First-principles data

Within AM05, Sc2TiC2 (C2/m) (same cell size and shape as Sc2MnC2) is found to have a mean density of states in a window of roughly ±0.2 eV centred on E_F of 0.678 states/eV per atom.
Within PBEsol, In4GaPAs4 (R3m) (+4.5% biaxial (0001) strain at constant perpendicular cell length) is found to have a min. optical phonon freq. at Γ (imag. as negative) of 33.99 cm^-1.
gamma′-Ni3Al was studied in PBE+D3, where its lattice constant a equals 3.524 Å. In the lab, it shows a = 3.566 Å (L1_2).
Within r²SCAN with HSE06 band edges, a Te-for-Sb substitution in Sr3SbBO3 (P63/mmc) is found to have a number of singly occupied orbitals in the +1 charge state of 0.00 and a number of singly occupied orbitals in the 0 charge state of 1.
Zn3Mn2Ta6O20 (P1) was studied in r²SCAN+U, where its DOS effective mass m_d* of the conduction band equals 1.0 m_e, its conduction band effective density of states N_c at room temperature equals 2.5e+19 per cm³, its gap to the next-higher conduction band in the same spin channel equals 0.68 eV, its separation between the spin-up and spin-down conduction band minima equals 0.00 eV, its effective mass of holes equals 7.9 m_e and its hole density-of-states effective mass equals 7.1 m_e.
A random mixed crystal of BaTi0.095Sn0.905O3 (Pm-3m) was studied in r²SCAN, where its average nearest-neighbor distance d(Ti–O) equals 2.00 Å and its average nearest-neighbor distance d(Sn–O) equals 2.07 Å.
Electrons as charge carriers in K2Pt(IO3)6 (R-3) was studied in r²SCAN+SOC (remark: The electrons are so heavy that they may hop rather than move in bands, which the calculation assumes), where its thermopower at 900 K for a doping level of 1e+18 cm⁻³ equals -829 uV/K, its thermopower at 900 K for a doping level of 1e+19 cm⁻³ equals -631 uV/K, its thermopower at 900 K for a doping level of 1e+20 cm⁻³ equals -433 uV/K and its thermopower at 900 K for a doping level of 1e+21 cm⁻³ equals -235 uV/K.
Within r²SCAN+rVV10, La2Tc2Cl (P63/mmc) is found to have a principal component of the electric field gradient at the lanthanum site of 1.69 ×10²¹ V/m², a η of the EFG at La of 0.00, a La quadrupolar coupling constant C_Q (absolute value) of 8.41 MHz, a highest nuclear quadrupole resonance frequency of lanthanum of 1.80 MHz, a principal component of the electric field gradient at the technetium site of -4.06 ×10²¹ V/m² and a η of the EFG at Tc of 0.00.